At the r2SCAN with HSE06 band edges level, an O_i center in PdBaTeO6 [P312] shows a ZPL (e⁻ capture at q = +1) of 2.26 eV, a relaxation energy E_rel (electron capture, initial charge +1) of 0.85 eV, a mean energy of the phonons coupled to electron capture by a center of charge +1 of 66 meV, a lower limit of the Huang-Rhys parameter for electron capture at q = +1 of 12.9, a classical barrier for electron capture by multiphonon emission at a center of charge +1 of 0.58 eV and a luminescence band maximum for radiative capture of an electron by the defect with charge +1 of 1.40 eV.
At the r2SCAN+rVV10 with HSE06 band edges level, interstitial Te in rock-salt PbTe [Fm-3m] (remark: further charges may be stable) shows a ZPL (e⁻ capture at q = +2) of 0.93 eV and a relaxation energy E_rel (electron capture, initial charge +2) of 0.74 eV.
According to r2SCAN with HSE06 band edges, a Si_N center in magnesium carbodiimide (MgCN2) [R-3m] (remark: further charges may be stable) has a ZPL (e⁻ capture at q = 0) of 1.72 eV, a relaxation energy E_rel (electron capture, initial charge 0) of 0.74 eV, a mean energy of the phonons coupled to electron capture by a center of charge 0 of 96 meV, a lower limit of the Huang-Rhys parameter for electron capture at q = 0 of 7.7, a classical barrier for electron capture by multiphonon emission at a center of charge 0 of 0.32 eV and a luminescence band maximum for radiative capture of an electron by the defect with charge 0 of 0.98 eV.
According to r2SCAN with HSE06 band edges, a V_Be center in BeZn2O3 [Imm2] has a ZPL (e⁻ capture at q = -1) of 1.73 eV, a relaxation energy E_rel (electron capture, initial charge -1) of 0.67 eV, a mean energy of the phonons coupled to electron capture by a center of charge -1 of 57 meV, a lower limit of the Huang-Rhys parameter for electron capture at q = -1 of 11.6, a classical barrier for electron capture by multiphonon emission at a center of charge -1 of 0.42 eV and a luminescence band maximum for radiative capture of an electron by the defect with charge -1 of 1.06 eV.
According to HSE, a Zn_Si center in beta-trisilicon tetranitride (remark: further charges may be stable) has a ZPL (e⁻ capture at q = -1) of 4.22 eV, a relaxation energy E_rel (electron capture, initial charge -1) of 0.84 eV, a mean energy of the phonons coupled to electron capture by a center of charge -1 of 93 meV, a lower limit of the Huang-Rhys parameter for electron capture at q = -1 of 9.1, a classical barrier for electron capture by multiphonon emission at a center of charge -1 of 3.41 eV and a luminescence band maximum for radiative capture of an electron by the defect with charge -1 of 3.38 eV.
According to r2SCAN with HSE06 band edges, interstitial Ge in Sr3GeO5 [P4/ncc] (remark: further charges may be stable) has a zero-phonon line for hole capture in charge state 0 of 2.68 eV, a Franck–Condon relaxation energy on hole trapping by the 0 charge state of 1.51 eV, a mean phonon energy of the q → q + 1 hole-capture transition with q = 0 of 40 meV, a peak emission energy Eem for hole capture at charge 0 (if radiative) of 1.17 eV and a PL FWHM (300 K, hole capture, initial charge 0) of 0.72 eV.
At the r2SCAN with HSE06 band edges level, F on O's site in Mg2Ti3O8 [P63mc] (site 6c at 0.16 0.84 0.27) (remark: further charges may be stable) shows a zero-phonon line for hole capture in charge state 0 of 3.56 eV, a Franck–Condon relaxation energy on hole trapping by the 0 charge state of 0.76 eV, a mean phonon energy of the q → q + 1 hole-capture transition with q = 0 of 75 meV, a lower bound on the HR factor for hole capture at charge 0 of 10.1, a classical hole capture barrier (q = 0) of 2.58 eV and a peak emission energy Eem for hole capture at charge 0 (if radiative) of 2.80 eV.
At the r2SCAN with HSE06 band edges level, a Zr_i center in Zr3HfO8 [I-42m] (remark: further charges may be stable) shows a zero-phonon line for hole capture in charge state +2 of 3.59 eV, a Franck–Condon relaxation energy on hole trapping by the +2 charge state of 0.62 eV, a mean phonon energy of the q → q + 1 hole-capture transition with q = +2 of 65 meV, a lower bound on the HR factor for hole capture at charge +2 of 9.6, a classical hole capture barrier (q = +2) of 3.56 eV and a peak emission energy Eem for hole capture at charge +2 (if radiative) of 2.97 eV.
At the r2SCAN with HSE06 band edges level, an Al_Ge center in barium tetragermanate (BaGe4O9) [P321] (Wyckoff position 1a (0, 0, 0)) shows a ZPL (e⁻ capture at q = 0) of 3.49 eV, a relaxation energy E_rel (electron capture, initial charge 0) of 1.30 eV, a mean energy of the phonons coupled to electron capture by a center of charge 0 of 58 meV, a lower limit of the Huang-Rhys parameter for electron capture at q = 0 of 22.2, a classical barrier for electron capture by multiphonon emission at a center of charge 0 of 0.93 eV and a luminescence band maximum for radiative capture of an electron by the defect with charge 0 of 2.19 eV.
At the r2SCAN with HSE06 band edges level, a Br_Se center in Pd3Nb2Se8 [Pbam] (Wyckoff site 4h, x = 0.07, y = 0.38, z = 0.5) (remark: further charges may be stable) shows a zero-phonon line for hole capture in charge state 0 of 0.80 eV, a Franck–Condon relaxation energy on hole trapping by the 0 charge state of 0.06 eV, a peak emission energy Eem for hole capture at charge 0 (if radiative) of 0.74 eV and a PL FWHM (300 K, hole capture, initial charge 0) of 0.13 eV.
According to r2SCAN+rVV10 with HSE06 band edges, C on P's site in Sr2ZnSbP [P21/m] has a ZPL (e⁻ capture at q = 0) of 0.61 eV, a relaxation energy E_rel (electron capture, initial charge 0) of 0.32 eV, a mean energy of the phonons coupled to electron capture by a center of charge 0 of 21 meV, a lower limit of the Huang-Rhys parameter for electron capture at q = 0 of 15.2 and a classical barrier for electron capture by multiphonon emission at a center of charge 0 of 0.06 eV.
According to r2SCAN with HSE06 band edges, a Li_i center in moganite (silicon(IV) oxide) (remark: further charges may be stable) has a zero-phonon line for hole capture in charge state 0 of 6.32 eV, a Franck–Condon relaxation energy on hole trapping by the 0 charge state of 3.05 eV, a mean phonon energy of the q → q + 1 hole-capture transition with q = 0 of 69 meV, a lower bound on the HR factor for hole capture at charge 0 of 44.5, a classical hole capture barrier (q = 0) of 0.88 eV and a peak emission energy Eem for hole capture at charge 0 (if radiative) of 3.27 eV.
According to r2SCAN with HSE06 band edges, a Li_Mg center in rock salt magnesium monoxide (remark: further charges may be stable) has a ZPL (e⁻ capture at q = 0) of 5.33 eV, a relaxation energy E_rel (electron capture, initial charge 0) of 1.17 eV, a mean energy of the phonons coupled to electron capture by a center of charge 0 of 70 meV, a lower limit of the Huang-Rhys parameter for electron capture at q = 0 of 16.9, a classical barrier for electron capture by multiphonon emission at a center of charge 0 of 3.67 eV and a luminescence band maximum for radiative capture of an electron by the defect with charge 0 of 4.15 eV.
According to r2SCAN with HSE06 band edges, a Ge_i center in orthorhombic CaGe2O5 (remark: further charges may be stable) has a zero-phonon line for hole capture in charge state 0 of 3.28 eV, a Franck–Condon relaxation energy on hole trapping by the 0 charge state of 1.19 eV, a mean phonon energy of the q → q + 1 hole-capture transition with q = 0 of 62 meV, a lower bound on the HR factor for hole capture at charge 0 of 19.3 and a peak emission energy Eem for hole capture at charge 0 (if radiative) of 2.09 eV.
At the r2SCAN with HSE06 band edges level, a Cu_Zr center in polar orthorhombic zirconium(IV) oxide (remark: further charges may be stable) shows a ZPL (e⁻ capture at q = -1) of 3.58 eV, a relaxation energy E_rel (electron capture, initial charge -1) of 0.74 eV, a mean energy of the phonons coupled to electron capture by a center of charge -1 of 61 meV and a luminescence band maximum for radiative capture of an electron by the defect with charge -1 of 2.84 eV.
According to r2SCAN with HSE06 band edges, a Mg_Y center in yttrium vanadate (YVO4) [Cmcm] has a ZPL (e⁻ capture at q = 0) of 3.79 eV, a relaxation energy E_rel (electron capture, initial charge 0) of 1.12 eV, a mean energy of the phonons coupled to electron capture by a center of charge 0 of 80 meV, a lower limit of the Huang-Rhys parameter for electron capture at q = 0 of 14.0, a classical barrier for electron capture by multiphonon emission at a center of charge 0 of 1.59 eV and a luminescence band maximum for radiative capture of an electron by the defect with charge 0 of 2.67 eV.
At the r2SCAN with HSE06 band edges level, an Al_Zr center in lead zirconate titanate 50/50 (Pb2ZrTiO6) [P4mm] shows a ZPL (e⁻ capture at q = 0) of 3.16 eV, a relaxation energy E_rel (electron capture, initial charge 0) of 0.98 eV, a mean energy of the phonons coupled to electron capture by a center of charge 0 of 41 meV, a lower limit of the Huang-Rhys parameter for electron capture at q = 0 of 23.8, a classical barrier for electron capture by multiphonon emission at a center of charge 0 of 1.21 eV and a luminescence band maximum for radiative capture of an electron by the defect with charge 0 of 2.18 eV.
According to HSE, interstitial Co in WO3 [P21/c] has a ZPL (e⁻ capture at q = +3) of 2.27 eV, a relaxation energy E_rel (electron capture, initial charge +3) of 0.97 eV, a mean energy of the phonons coupled to electron capture by a center of charge +3 of 68 meV, a lower limit of the Huang-Rhys parameter for electron capture at q = +3 of 14.1, a classical barrier for electron capture by multiphonon emission at a center of charge +3 of 0.44 eV and a luminescence band maximum for radiative capture of an electron by the defect with charge +3 of 1.30 eV.
According to r2SCAN with HSE06 band edges, a H_i center in titanium(IV) oxide-B (remark: further charges may be stable) has a zero-phonon line for hole capture in charge state 0 of 4.00 eV, a Franck–Condon relaxation energy on hole trapping by the 0 charge state of 0.58 eV, a mean phonon energy of the q → q + 1 hole-capture transition with q = 0 of 93 meV, a lower bound on the HR factor for hole capture at charge 0 of 6.2, a classical hole capture barrier (q = 0) of 5.07 eV and a peak emission energy Eem for hole capture at charge 0 (if radiative) of 3.42 eV.
At the r2SCAN+rVV10 with HSE06 band edges level, a Sb_Sn center in SnMgSb2 [I-42d] shows a zero-phonon line for hole capture in charge state 0 of 0.70 eV, a Franck–Condon relaxation energy on hole trapping by the 0 charge state of 0.11 eV, a mean phonon energy of the q → q + 1 hole-capture transition with q = 0 of 20 meV, a lower bound on the HR factor for hole capture at charge 0 of 5.5, a classical hole capture barrier (q = 0) of 0.81 eV and a peak emission energy Eem for hole capture at charge 0 (if radiative) of 0.59 eV.
At the r2SCAN with HSE06 band edges level, a Ti_Li center in ferroelectric lithium metaniobate (remark: further charges may be stable) shows a zero-phonon line for hole capture in charge state +2 of 3.91 eV, a Franck–Condon relaxation energy on hole trapping by the +2 charge state of 0.69 eV, a mean phonon energy of the q → q + 1 hole-capture transition with q = +2 of 80 meV, a lower bound on the HR factor for hole capture at charge +2 of 8.7, a classical hole capture barrier (q = +2) of 3.75 eV and a peak emission energy Eem for hole capture at charge +2 (if radiative) of 3.22 eV.
According to HSE, a Si_Se center in 2H-tungsten(IV) selenide has a ZPL (e⁻ capture at q = 0) of 0.85 eV, a relaxation energy E_rel (electron capture, initial charge 0) of 0.48 eV, a mean energy of the phonons coupled to electron capture by a center of charge 0 of 35 meV, a lower limit of the Huang-Rhys parameter for electron capture at q = 0 of 13.7 and a classical barrier for electron capture by multiphonon emission at a center of charge 0 of 0.07 eV.
At the r2SCAN with HSE06 band edges level, Ge vacancy in Cu2CdGeSe2S2 [Fmm2] shows a ZPL (e⁻ capture at q = +2) of 0.78 eV, a relaxation energy E_rel (electron capture, initial charge +2) of 0.28 eV, a mean energy of the phonons coupled to electron capture by a center of charge +2 of 23 meV, a lower limit of the Huang-Rhys parameter for electron capture at q = +2 of 12.5, a classical barrier for electron capture by multiphonon emission at a center of charge +2 of 0.21 eV and a luminescence band maximum for radiative capture of an electron by the defect with charge +2 of 0.49 eV.
According to r2SCAN+rVV10 with HSE06 band edges, a V_Te center in ZnMgTeSe [R3m] has a zero-phonon line for hole capture in charge state +1 of 1.52 eV, a Franck–Condon relaxation energy on hole trapping by the +1 charge state of 0.96 eV, a mean phonon energy of the q → q + 1 hole-capture transition with q = +1 of 16 meV, a lower bound on the HR factor for hole capture at charge +1 of 60.7, a classical hole capture barrier (q = +1) of 0.08 eV and a peak emission energy Eem for hole capture at charge +1 (if radiative) of 0.57 eV.